First-principles data

r²SCAN run on Cu4Mg3Sc2 (P-3m1) finished: mean Bader charge on scandium atoms = 1.45 e, mean Bader charge on magnesium atoms = 1.47 e, mean Bader charge on copper atoms = -1.83 e
PBEsol run on Be4Se3O (P-43m) finished: m_h* (harmonic average over directions) = 0.459 m_e, G_VRH = 66.12 GPa, Young's modulus (Voigt–Reuss–Hill average) = 161.9 GPa, elastic constant C11 = 161.2 GPa, elastic constant C12 = 66.10 GPa
PBEsol run on PtCuPd4Fe2 (Cmmm) finished: min. optical phonon freq. at Γ (imag. as negative) = 55.43 cm^-1
PBEsol run on TiGeSi2O8 (Immm), (001) in-plane biaxial strain of -0.8% finished: strain energy = 2.788 meV atom⁻¹, mean in-plane stress σ_∥ (positive = tensile) = -6.402 GPa